{"formula": "MgCoNi", "sg": "Cmcm", "xc": "r2SCAN meta-GGA", "cell volume (24 atoms) [Å³]": 313.7}
{"formula": "rhombohedral FLaO", "xc": "vdW-DF3-opt2", "cell volume (hexagonal axes) [Å³]": 284.2, "number of formula units Z": 6}
{"formula": "Al2WMo3", "sg": "P2/m", "xc": "SevenNet-0 (machine-learned potential)", "cell volume [Å³]": 94.58, "number of formula units Z": 1, "volume per atom [Å³]": 15.76}
{"formula": "rhombohedral Ga7Te10", "sg": "R32, rhombohedral", "xc": "r2SCAN+rVV10", "cell volume (hexagonal axes, 102 atoms) [Å³]": 3207}
{"formula": "orthorhombic GaLa2Ru2", "sg": "Cmce, orthorhombic", "xc": "r2SCAN meta-GGA", "cell volume (20 atoms) [Å³]": 439.4, "volume per atom [Å³]": 21.97}
{"formula": "monoclinic O5Ta2", "sg": "C2/m, monoclinic", "xc": "r2SCAN meta-GGA", "cell volume (Z = 2) [Å³]": 245.0, "volume per atom [Å³]": 17.50}
{"formula": "hexagonal ReZn", "sg": "P-6m2, hexagonal", "xc": "DFT (PBEsol)", "cell volume [Å³]": 199.6, "number of formula units Z": 7}
{"formula": "Co2Te3O8", "sg": "C2/c", "xc": "r2SCAN+U", "cell volume (52 atoms) [Å³]": 764.9}
{"formula": "cubic Ba2BiO6Ta", "sg": "Fm-3m, cubic", "xc": "DFT (PBE)", "cell volume (Z = 4) [Å³]": 650.9}
{"formula": "C6H4ClNO", "sg": "P21", "xc": "CHGNet 0.3.0+D3(BJ) (machine-learned potential)", "remark": "doubtful: it relaxed to a cell whose proportions differ from the given one's by over 8%", "cell volume (26 atoms) [Å³]": 284.5}
{"formula": "monoclinic CNbZr", "sg": "P2/m, monoclinic", "xc": "PET-OMat-S (machine-learned potential)", "cell volume [Å³]": 94.43, "number of formula units Z": 2}
{"formula": "RuMoIr2Si8", "sg": "P2/m", "xc": "DFT (PBEsol)", "cell volume [Å³]": 177.8, "number of atoms in the cell": 12, "volume per atom [Å³]": 14.82}
{"formula": "antiperovskite AuCa3N", "xc": "r2SCAN meta-GGA", "cell volume [Å³]": 111.0, "number of formula units Z": 1}
{"formula": "alpha-Fe2O4Si", "xc": "rVV10", "cell volume (Z = 4) [Å³]": 308.8, "volume per atom [Å³]": 11.03}
{"formula": "MnFeGe2", "sg": "Pmm2", "xc": "r2SCAN meta-GGA", "cell volume [Å³]": 177.1, "number of formula units Z": 3}
{"formula": "HfSiO4", "sg": "I41/amd", "xc": "DFT (PBE)", "cell volume (Z = 4) [Å³]": 265.3}
{"formula": "tetragonal AlCu2Ta", "sg": "P4/mmm, tetragonal", "xc": "DFT (PBEsol)", "cell volume (4 atoms) [Å³]": 55.52}
{"formula": "tetragonal GeVZr", "sg": "I4/mmm, tetragonal", "xc": "r2SCAN meta-GGA", "cell volume (Z = 4) [Å³]": 205.6}
{"formula": "cubic CHf3N3Zr", "sg": "Pm-3m, cubic", "xc": "r2SCAN meta-GGA", "cell volume [Å³]": 94.87, "number of formula units Z": 1}
{"formula": "monoclinic Nb3O8V", "sg": "Pm, monoclinic", "xc": "SevenNet-l3i5 (machine-learned potential)", "cell volume [Å³]": 163.2, "number of formula units Z": 1}
{"formula": "monoclinic double perovskite NbO6Sr2Y", "xc": "r2SCAN meta-GGA", "cell volume (Z = 2) [Å³]": 281.8, "volume per atom [Å³]": 14.09}
{"formula": "tetragonal HfPb2", "sg": "P4/nmm, tetragonal", "xc": "HSE06 hybrid DFT", "cell volume [Å³]": 156.0, "number of formula units Z": 2}
{"formula": "cubic Ni3S4Zn", "sg": "P-43m, cubic", "xc": "DFT (PBEsol)", "cell volume [Å³]": 126.3, "number of atoms in the cell": 8}
{"formula": "rhombohedral BiPdPt3Sb7", "sg": "R3, rhombohedral", "xc": "DFT (PBE)", "cell volume (hexagonal axes, Z = 3) [Å³]": 858.5}